Calculations on Ca5As4 (Cmce) with HSE06 + spin-orbit coupling yield an undoped thermopower S at 600 K with relaxation time inversely proportional to the DOS of 577 μV K⁻¹ and an undoped thermopower S at 900 K with relaxation time inversely proportional to the DOS of 333 μV K⁻¹.
With r2SCAN + spin-orbit coupling, we obtain for Pt3Si (C2/m) (remark: The undoped crystal's own electrons and holes change the coefficient by 10 μV/K or more up to 10²¹ per cm³ at 300 K, up to 10²¹ at 600 K and up to 10²¹ at 900 K, and the second set's often at heavier doping and lower temperature too. Those values hang on the overlap, and on giving electrons and holes the same relaxation time) an undoped thermopower S at room temperature with relaxation time inversely proportional to the DOS of -9 μV K⁻¹, an undoped thermopower S at 600 K with relaxation time inversely proportional to the DOS of -10 μV K⁻¹ and an undoped thermopower S at 900 K with relaxation time inversely proportional to the DOS of -11 μV K⁻¹.
With r2SCAN + spin-orbit coupling, we obtain for tetragonal Pt4 Sb4 Ti3 (I-42m, #121) (remark: The undoped crystal's own electrons and holes change the coefficient by 10 μV/K or more up to 10¹⁹ per cm³ at 900 K, and the second set's often at heavier doping and lower temperature too. Those values hang on the gap, and on giving electrons and holes the same relaxation time. HSE06 gives these bands a gap of 1.37 eV) an undoped thermopower S at 600 K with relaxation time inversely proportional to the DOS of -433 μV K⁻¹ and an undoped thermopower S at 900 K with relaxation time inversely proportional to the DOS of -228 μV K⁻¹.
Calculations on rhombohedral ordered Hg0.5Zn0.5Se0.5S0.5 (R3m, #160) with r2SCAN + spin-orbit coupling (remark: The undoped crystal's own electrons and holes change the coefficient by 10 μV/K or more up to 10¹⁸ per cm³ at 600 K and up to 10¹⁹ at 900 K, and the second set's often at heavier doping and lower temperature too. Those values hang on the gap, and on giving electrons and holes the same relaxation time. r2SCAN usually makes a gap too narrow. HSE06 gives these bands a gap of 1.18 eV) yield an undoped thermopower S at 600 K with relaxation time inversely proportional to the DOS of -483 μV K⁻¹ and an undoped thermopower S at 900 K with relaxation time inversely proportional to the DOS of -308 μV K⁻¹.
With HSE06 + spin-orbit coupling, we obtain for K4P3 (Cmcm) an undoped thermopower S at room temperature with relaxation time inversely proportional to the DOS of -6 μV K⁻¹, an undoped thermopower S at 600 K with relaxation time inversely proportional to the DOS of -11 μV K⁻¹ and an undoped thermopower S at 900 K with relaxation time inversely proportional to the DOS of -10 μV K⁻¹.
With HSE06 + spin-orbit coupling, we obtain for SrCuNb2O6F (I-4m2) an undoped thermopower S at 900 K with relaxation time inversely proportional to the DOS of -766 μV K⁻¹.
With r2SCAN + spin-orbit coupling, we obtain for Yb2CdSb2 (Cmc21) (remark: The undoped crystal's own electrons and holes change the coefficient by 10 μV/K or more up to 10²¹ per cm³ at 300 K, up to 10²¹ at 600 K and up to 10²¹ at 900 K, and the second set's often at heavier doping and lower temperature too. Those values, of which some even have their sign reversed, hang on the overlap, and on giving electrons and holes the same relaxation time. r2SCAN can close a real gap. HSE06 gives these bands no gap; The holes are so heavy that they may hop rather than move in bands, which the calculation assumes) an undoped thermopower S at room temperature with relaxation time inversely proportional to the DOS of -101 μV K⁻¹, an undoped thermopower S at 600 K with relaxation time inversely proportional to the DOS of -58 μV K⁻¹ and an undoped thermopower S at 900 K with relaxation time inversely proportional to the DOS of -27 μV K⁻¹.
Calculations on BiTeS (C2/m) with r2SCAN + spin-orbit coupling (remark: The undoped crystal's own electrons and holes change the coefficient by 10 μV/K or more up to 10²⁰ per cm³ at 300 K, up to 10²⁰ at 600 K and up to 10²¹ at 900 K, and the second set's often at heavier doping and lower temperature too. Those values, of which some even have their sign reversed, hang on the overlap, and on giving electrons and holes the same relaxation time. r2SCAN can close a real gap. HSE06 gives these bands no gap) yield an undoped thermopower S at room temperature with relaxation time inversely proportional to the DOS of -10 μV K⁻¹, an undoped thermopower S at 600 K with relaxation time inversely proportional to the DOS of -55 μV K⁻¹ and an undoped thermopower S at 900 K with relaxation time inversely proportional to the DOS of -90 μV K⁻¹.
Calculations on orthorhombic Cu1 S1 Sc1 Se2 Sr1 (Cmcm, #63) with r2SCAN + spin-orbit coupling (remark: The undoped crystal's own electrons and holes change the coefficient by 10 μV/K or more up to 10¹⁸ per cm³ at 900 K, and the second set's often at heavier doping and lower temperature too. Those values hang on the gap, and on giving electrons and holes the same relaxation time. r2SCAN usually makes a gap too narrow. HSE06 gives these bands a gap of 1.57 eV) yield an undoped thermopower S at 600 K with relaxation time inversely proportional to the DOS of -115 μV K⁻¹ and an undoped thermopower S at 900 K with relaxation time inversely proportional to the DOS of -167 μV K⁻¹.
With r2SCAN + spin-orbit coupling, we obtain for tetragonal Ba1 Hf1 N2 (P4/nmm, #129) an undoped thermopower S at 900 K with relaxation time inversely proportional to the DOS of -832 μV K⁻¹.
Calculations on triclinic Cr1 N3 Sr2 (P-1, #2) with r2SCAN + spin-orbit coupling (remark: The undoped crystal's own electrons and holes change the coefficient by 10 μV/K or more up to 10¹⁸ per cm³ at 600 K and up to 10¹⁹ at 900 K, and the second set's often at heavier doping and lower temperature too. Those values, of which some even have their sign reversed, hang on the gap, and on giving electrons and holes the same relaxation time. r2SCAN usually makes a gap too narrow. HSE06 gives these bands a gap of 1.94 eV) yield an undoped thermopower S at 600 K with relaxation time inversely proportional to the DOS of -749 μV K⁻¹ and an undoped thermopower S at 900 K with relaxation time inversely proportional to the DOS of -522 μV K⁻¹.
Calculations on orthorhombic barium monogermanide (Cmcm, #63) with HSE06 + spin-orbit coupling yield an undoped thermopower S at room temperature with relaxation time inversely proportional to the DOS of 33 μV K⁻¹, an undoped thermopower S at 600 K with relaxation time inversely proportional to the DOS of 45 μV K⁻¹ and an undoped thermopower S at 900 K with relaxation time inversely proportional to the DOS of 43 μV K⁻¹.
Calculations on orthorhombic Cs2 Te5 (Cmcm, #63) with r2SCAN + spin-orbit coupling (remark: The undoped crystal's own electrons and holes change the coefficient by 10 μV/K or more up to 10¹⁸ per cm³ at 600 K and up to 10¹⁹ at 900 K, and the second set's often at heavier doping and lower temperature too. Those values, of which some even have their sign reversed, hang on the gap, and on giving electrons and holes the same relaxation time. r2SCAN usually makes a gap too narrow. HSE06 gives these bands a gap of 0.83 eV) yield an undoped thermopower S at room temperature with relaxation time inversely proportional to the DOS of 123 μV K⁻¹, an undoped thermopower S at 600 K with relaxation time inversely proportional to the DOS of 13 μV K⁻¹ and an undoped thermopower S at 900 K with relaxation time inversely proportional to the DOS of -55 μV K⁻¹.
With r2SCAN + spin-orbit coupling, we obtain for YPtGe2 (Immm) (remark: The undoped crystal's own electrons and holes change the coefficient by 10 μV/K or more up to 10²¹ per cm³ at 300 K, up to 10²¹ at 600 K and up to 10²¹ at 900 K, and the second set's often at heavier doping and lower temperature too. Those values hang on the overlap, and on giving electrons and holes the same relaxation time. HSE06 gives these bands no gap) an undoped thermopower S at room temperature with relaxation time inversely proportional to the DOS of -2 μV K⁻¹, an undoped thermopower S at 600 K with relaxation time inversely proportional to the DOS of 5 μV K⁻¹ and an undoped thermopower S at 900 K with relaxation time inversely proportional to the DOS of 10 μV K⁻¹.
Calculations on orthorhombic Cu1 S4 Sc1 Zr1 (Imma, #74) with HSE06 + spin-orbit coupling yield an undoped thermopower S at 600 K with relaxation time inversely proportional to the DOS of -594 μV K⁻¹ and an undoped thermopower S at 900 K with relaxation time inversely proportional to the DOS of -400 μV K⁻¹.
Calculations on TcP3 (Pnma) with r2SCAN + spin-orbit coupling (remark: The undoped crystal's own electrons and holes change the coefficient by 10 μV/K or more up to 10¹⁹ per cm³ at 600 K and up to 10²⁰ at 900 K, and the second set's often at heavier doping and lower temperature too. Those values, of which some even have their sign reversed, hang on the gap, and on giving electrons and holes the same relaxation time. r2SCAN usually makes a gap too narrow. HSE06 gives these bands a gap of 0.90 eV) yield an undoped thermopower S at room temperature with relaxation time inversely proportional to the DOS of 566 μV K⁻¹, an undoped thermopower S at 600 K with relaxation time inversely proportional to the DOS of 254 μV K⁻¹ and an undoped thermopower S at 900 K with relaxation time inversely proportional to the DOS of 137 μV K⁻¹.
With r2SCAN + spin-orbit coupling, we obtain for rhombohedral As1 Sb1 Sn1 Zn1 (R3m, #160) (remark: The undoped crystal's own electrons and holes change the coefficient by 10 μV/K or more up to 10¹⁹ per cm³ at 300 K, up to 10²⁰ at 600 K and up to 10²⁰ at 900 K, and the second set's often at heavier doping and lower temperature too. Those values, of which some even have their sign reversed, hang on the overlap, and on giving electrons and holes the same relaxation time. r2SCAN can close a real gap. HSE06 gives these bands a gap of 0.24 eV) an undoped thermopower S at room temperature with relaxation time inversely proportional to the DOS of 8 μV K⁻¹, an undoped thermopower S at 600 K with relaxation time inversely proportional to the DOS of -31 μV K⁻¹ and an undoped thermopower S at 900 K with relaxation time inversely proportional to the DOS of -46 μV K⁻¹.
With r2SCAN + spin-orbit coupling, we obtain for orthorhombic Ba2 O1 Sn1 Sr1 (Imma, #74) (remark: The undoped crystal's own electrons and holes change the coefficient by 10 μV/K or more up to 10¹⁹ per cm³ at 300 K, up to 10²⁰ at 600 K and up to 10²⁰ at 900 K, and the second set's often at heavier doping and lower temperature too. Those values, of which some even have their sign reversed, hang on the overlap, and on giving electrons and holes the same relaxation time. r2SCAN can close a real gap. HSE06 gives these bands no gap) an undoped thermopower S at room temperature with relaxation time inversely proportional to the DOS of 4 μV K⁻¹, an undoped thermopower S at 600 K with relaxation time inversely proportional to the DOS of 25 μV K⁻¹ and an undoped thermopower S at 900 K with relaxation time inversely proportional to the DOS of 28 μV K⁻¹.
With r2SCAN + spin-orbit coupling, we obtain for triclinic In2 S2 Te2 Zn1 (P1, #1) an undoped thermopower S at 900 K with relaxation time inversely proportional to the DOS of -730 μV K⁻¹.
Calculations on hexagonal ordered W0.5Mo0.5Se2 (P-6m2, #187) with HSE06 + spin-orbit coupling yield an undoped thermopower S at 600 K with relaxation time inversely proportional to the DOS of 440 μV K⁻¹ and an undoped thermopower S at 900 K with relaxation time inversely proportional to the DOS of 350 μV K⁻¹.
Calculations on monoclinic Cd1 P1 Sb1 Sn1 (Cc, #9) with r2SCAN + spin-orbit coupling (remark: The undoped crystal's own electrons and holes change the coefficient by 10 μV/K or more up to 10¹⁸ per cm³ at 600 K and up to 10¹⁹ at 900 K, and the second set's often at heavier doping and lower temperature too. Those values, of which some even have their sign reversed, hang on the gap, and on giving electrons and holes the same relaxation time. r2SCAN usually makes a gap too narrow. HSE06 gives these bands a gap of 0.56 eV) yield an undoped thermopower S at room temperature with relaxation time inversely proportional to the DOS of -442 μV K⁻¹, an undoped thermopower S at 600 K with relaxation time inversely proportional to the DOS of -213 μV K⁻¹ and an undoped thermopower S at 900 K with relaxation time inversely proportional to the DOS of -137 μV K⁻¹.
With r2SCAN + spin-orbit coupling, we obtain for hexagonal Ca1 Pb1 Zn1 (P63mc, #186) (remark: The undoped crystal's own electrons and holes change the coefficient by 10 μV/K or more up to 10²⁰ per cm³ at 300 K, up to 10²⁰ at 600 K and up to 10²¹ at 900 K, and the second set's often at heavier doping and lower temperature too. Those values, of which some even have their sign reversed, hang on the overlap, and on giving electrons and holes the same relaxation time. r2SCAN can close a real gap. HSE06 gives these bands no gap) an undoped thermopower S at room temperature with relaxation time inversely proportional to the DOS of 3 μV K⁻¹, an undoped thermopower S at 600 K with relaxation time inversely proportional to the DOS of 5 μV K⁻¹ and an undoped thermopower S at 900 K with relaxation time inversely proportional to the DOS of 9 μV K⁻¹.
With r2SCAN + spin-orbit coupling, we obtain for Hf2ZrNiPd3As4 (Pm) (remark: The undoped crystal's own electrons and holes change the coefficient by 10 μV/K or more up to 10²⁰ per cm³ at 300 K, up to 10²¹ at 600 K and up to 10²¹ at 900 K, and the second set's often at heavier doping and lower temperature too. Those values, of which some even have their sign reversed, hang on the overlap, and on giving electrons and holes the same relaxation time. r2SCAN can close a real gap. HSE06 gives these bands no gap) an undoped thermopower S at room temperature with relaxation time inversely proportional to the DOS of 10 μV K⁻¹, an undoped thermopower S at 600 K with relaxation time inversely proportional to the DOS of 21 μV K⁻¹ and an undoped thermopower S at 900 K with relaxation time inversely proportional to the DOS of 29 μV K⁻¹.
Calculations on MoCr2Si6 (C222) with r2SCAN + spin-orbit coupling (remark: The undoped crystal's own electrons and holes change the coefficient by 10 μV/K or more up to 10¹⁹ per cm³ at 600 K and up to 10²⁰ at 900 K, and the second set's often at heavier doping and lower temperature too. Those values hang on the gap, and on giving electrons and holes the same relaxation time. HSE06 gives these bands a gap of 1.10 eV) yield an undoped thermopower S at room temperature with relaxation time inversely proportional to the DOS of 50 μV K⁻¹, an undoped thermopower S at 600 K with relaxation time inversely proportional to the DOS of 69 μV K⁻¹ and an undoped thermopower S at 900 K with relaxation time inversely proportional to the DOS of 83 μV K⁻¹.